zirconium cobalt trihydride (#63) was studied in r2SCAN meta-GGA, where its net magnetic moment equals 0.00 μB/formula unit. Within PBE+U, LiCdFeF6 (P-31c) is found to have a net magnetic moment of 0.00 μB/formula unit. LiMnPo2 (#58) was studied in r2SCAN meta-GGA, where its net magnetic moment equals 4.02 μB/formula unit. Ru4FeAl5 (#123) was studied in r2SCAN meta-GGA (remark: other calculations of this phase find no net moment), where its net magnetic moment equals 2.47 μB/formula unit. HfGe2O6 (#136) was studied in r2SCAN meta-GGA, where its net magnetic moment equals 0.00 μB/formula unit. Within DFT (PBE), cubic perovskite lead metagermanate is found to have a net magnetic moment of 0.00 μB/formula unit. SrCuNi2F8 (#65) was studied in HSE06 hybrid DFT (remark: other calculations of this phase find no net moment), where its net magnetic moment equals 5.00 μB/formula unit. GdMnC2 (#38) was studied in r2SCAN meta-GGA, where its net magnetic moment equals 4.66 μB/formula unit. Na3UNp2N6 (#12) was studied in r2SCAN meta-GGA, where its net magnetic moment equals 5.00 μB/formula unit. CsNiRhCl6 (P-31m) was studied in rev-vdW-DF2 (remark: another spin order may be lower), where its net magnetic moment equals 1.73 μB/formula unit. KSbSeS (P21/m) was studied in vdW-DF3-opt2, where its net magnetic moment equals 0.00 μB/formula unit. Within r2SCAN meta-GGA, tricalcium divanadate (#12) is found to have a net magnetic moment of 0.00 μB/formula unit. Within r2SCAN meta-GGA, HfVSi (#189) (remark: another spin order may be lower) is found to have a net magnetic moment of 1.21 μB/formula unit. Within mBEEF, Mn2FePb (P4/mmm) (remark: another spin order may be lower) is found to have a net magnetic moment of 10.75 μB/formula unit. Within r²SCAN+rVV10, CuTaO3 (R-3c) is found to have a net magnetic moment of 0.00 μB/formula unit. Within r2SCAN meta-GGA, Co5Pd (P-3m1) is found to have a net magnetic moment of 9.58 μB/formula unit. Within r²SCAN+rVV10, CaNi4Zn (P-6m2) is found to have a net magnetic moment of 1.15 μB/formula unit. Within r2SCAN meta-GGA, perovskite SrHfS3 (Pnma) is found to have a net magnetic moment of 0.00 μB/formula unit. Within r²SCAN+rVV10, RbKPtBi2 (#63) is found to have a net magnetic moment of 0.00 μB/formula unit. Within r2SCAN meta-GGA, LaNiTeO6 (#5) (remark: the magnetic order is undecided) is found to have a net magnetic moment of 1.00 μB/formula unit. Within r²SCAN+rVV10, C24H26N4Ni2O16 (#2) is found to have a net magnetic moment of 0.00 μB/formula unit. RaCo2(AsO4)2 (#148) was studied in r²SCAN+U, where its net magnetic moment equals 6.00 μB/formula unit. Within r2SCAN meta-GGA, SrCo4InO7 (#36) (remark: another spin order may be lower) is found to have a net magnetic moment of 0.79 μB/formula unit. Within r2SCAN meta-GGA, V5MoSb2 (#115) is found to have a net magnetic moment of 0.00 μB/formula unit.